Within HISS, YNi4Ga (#65) is found to have a unit cell volume of 164.5 Å³, a number of formula units Z of 2 and a volume per atom of 13.71 Å³.
MoGeSi (#107) was studied in rVV10, where its unit cell volume equals 88.79 Å³ and its number of formula units Z equals 2.
Sc3Ru2Al (#123) was studied in PBEsol, where its unit cell volume (6 atoms) equals 101.8 Å³ and its volume per atom equals 16.97 Å³.
Within rigid-ion Morse (force field), Ba2CaSn3O9 (#164) is found to have a volume of the unit cell (Z = 1) of 205.3 Å³.
Within HSE06, CsScO2 (#194) is found to have a conventional cell volume (Z = 2) of 128.2 Å³.
Fe2Ni3 (#139) was studied in r²SCAN, where its unit cell volume equals 110.3 Å³, its number of atoms in the cell equals 10 and its volume per atom equals 11.03 Å³.
half-Heusler TiNiGe (#216) was studied in MS-PBEl, where its cell volume V (12 atoms) equals 177.8 Å³.
Ti2CrRh (P4/mmm) was studied in PBEsol, where its unit cell volume (4 atoms) equals 55.38 Å³.
Ca2IrO4 (#64) was studied in LDA, where its unit cell volume equals 337.2 Å³ and its number of atoms in the cell equals 28.
Within PBEsol, YGeTaO6 (#102) is found to have a cell volume (18 atoms) of 212.0 Å³.
Within PBE+D3(BJ), BiSb (P63/mmc) is found to have a unit-cell volume of 128.8 Å³ and a number of formula units Z of 2.
zirconium(IV) chloride (ZrCl4) (#13) was studied in LDA, where its volume of the unit cell equals 235.4 Å³ and its number of atoms in the cell equals 10.